Simulation summary

Calculations on Rh2Al in Cmcm with DFT (r2SCAN) yield an interband part of Im ε(ω) at a photon energy of 3 eV of 12 and an interband part of Im ε(ω) at a photon energy of 5 eV of 5.7.
With r²SCAN+rVV10, we obtain for BiAuCa in F$\bar{4}$3m an interband part of Im ε(ω) at a photon energy of 0.5 eV of 17, an interband part of Im ε(ω) at a photon energy of 0.75 eV of 14, an interband part of Im ε(ω) at a photon energy of 1 eV of 13, an interband part of Im ε(ω) at a photon energy of 1.25 eV of 15, an interband part of Im ε(ω) at a photon energy of 1.5 eV of 18 and an interband part of Im ε(ω) at a photon energy of 2 eV of 19.
Calculations on Th4OsRhTe2 in P2/m with r²SCAN+rVV10 yield an interband part of Im ε(ω) at a photon energy of 3 eV of 16 and an interband part of Im ε(ω) at a photon energy of 5 eV of 13.
Calculations on Ga$_{7}$Au$_{2}$Ca$_{3}$ in R$\bar{3}$m with DFT (r2SCAN) yield an interband part of Im ε(ω) at a photon energy of 0.5 eV of 91, an interband part of Im ε(ω) at a photon energy of 0.75 eV of 54, an interband part of Im ε(ω) at a photon energy of 1 eV of 35, an interband part of Im ε(ω) at a photon energy of 1.25 eV of 34, an interband part of Im ε(ω) at a photon energy of 1.5 eV of 31 and an interband part of Im ε(ω) at a photon energy of 2 eV of 22.
Calculations on VMnFeSi in F-43m with DFT (r2SCAN) yield an interband part of Im ε(ω) at a photon energy of 3 eV of 40 and an interband part of Im ε(ω) at a photon energy of 5 eV of 9.9.
With DFT (r2SCAN), we obtain for AgZr$_{2}$Sc in Pmma an interband part of Im ε(ω) at a photon energy of 0.5 eV of 73, an interband part of Im ε(ω) at a photon energy of 0.75 eV of 60, an interband part of Im ε(ω) at a photon energy of 1 eV of 42, an interband part of Im ε(ω) at a photon energy of 1.25 eV of 30, an interband part of Im ε(ω) at a photon energy of 1.5 eV of 28 and an interband part of Im ε(ω) at a photon energy of 2 eV of 24.
Calculations on FeSi-type ReSi with DFT (r2SCAN) yield an interband part of Im ε(ω) at a photon energy of 0.5 eV of 33, an interband part of Im ε(ω) at a photon energy of 0.75 eV of 40, an interband part of Im ε(ω) at a photon energy of 1 eV of 46, an interband part of Im ε(ω) at a photon energy of 1.25 eV of 24, an interband part of Im ε(ω) at a photon energy of 1.5 eV of 10 and an interband part of Im ε(ω) at a photon energy of 2 eV of 11.
With DFT (r2SCAN), we obtain for Pd$_{2}$La$_{3}$B$_{2}$N$_{3}$ in I4/mmm an interband part of Im ε(ω) at a photon energy of 0.5 eV of 25, an interband part of Im ε(ω) at a photon energy of 0.75 eV of 15, an interband part of Im ε(ω) at a photon energy of 1 eV of 11, an interband part of Im ε(ω) at a photon energy of 1.25 eV of 7.8, an interband part of Im ε(ω) at a photon energy of 1.5 eV of 6.0 and an interband part of Im ε(ω) at a photon energy of 2 eV of 4.1.
With DFT (r2SCAN), we obtain for Ga$_{2}$Ni$_{9}$Fe in P4/mmm an interband part of Im ε(ω) at a photon energy of 3 eV of 11 and an interband part of Im ε(ω) at a photon energy of 5 eV of 6.1.
With DFT (r2SCAN), we obtain for ZrFe4Ag in F-43m an interband part of Im ε(ω) at a photon energy of 0.5 eV of 67, an interband part of Im ε(ω) at a photon energy of 0.75 eV of 73, an interband part of Im ε(ω) at a photon energy of 1 eV of 54, an interband part of Im ε(ω) at a photon energy of 1.25 eV of 42, an interband part of Im ε(ω) at a photon energy of 1.5 eV of 32 and an interband part of Im ε(ω) at a photon energy of 2 eV of 21.
Calculations on ordered LaTe$_{0.25}$S$_{0.75}$ in P6$_{3}$/mmc with r²SCAN+rVV10 yield an interband part of Im ε(ω) at a photon energy of 3 eV of 4.3 and an interband part of Im ε(ω) at a photon energy of 5 eV of 6.0.
Calculations on PtLa$_{4}$AsTe$_{2}$ in P2/m with r²SCAN+rVV10 yield an interband part of Im ε(ω) at a photon energy of 3 eV of 7.6 and an interband part of Im ε(ω) at a photon energy of 5 eV of 8.6.
With DFT (r2SCAN), we obtain for Ga$_{2}$Pd$_{2}$ScY in P$\bar{3}$m1 an interband part of Im ε(ω) at a photon energy of 3 eV of 8.9 and an interband part of Im ε(ω) at a photon energy of 5 eV of 7.6.
Calculations on AlAgSrGe$_{2}$ in I$\bar{4}$m2 with DFT (r2SCAN) yield an interband part of Im ε(ω) at a photon energy of 3 eV of 20 and an interband part of Im ε(ω) at a photon energy of 5 eV of 6.6.
With DFT (r2SCAN), we obtain for CuZr$_{5}$Sb$_{3}$ in P6$_{3}$/mcm an interband part of Im ε(ω) at a photon energy of 0.5 eV of 69, an interband part of Im ε(ω) at a photon energy of 0.75 eV of 42, an interband part of Im ε(ω) at a photon energy of 1 eV of 31, an interband part of Im ε(ω) at a photon energy of 1.25 eV of 26, an interband part of Im ε(ω) at a photon energy of 1.5 eV of 19 and an interband part of Im ε(ω) at a photon energy of 2 eV of 19.
Calculations on MgCa$_{3}$ in Pm$\bar{3}$m with DFT (r2SCAN) yield an interband part of Im ε(ω) at a photon energy of 0.5 eV of 93, an interband part of Im ε(ω) at a photon energy of 0.75 eV of 36, an interband part of Im ε(ω) at a photon energy of 1 eV of 21, an interband part of Im ε(ω) at a photon energy of 1.25 eV of 12, an interband part of Im ε(ω) at a photon energy of 1.5 eV of 9.1 and an interband part of Im ε(ω) at a photon energy of 2 eV of 4.6.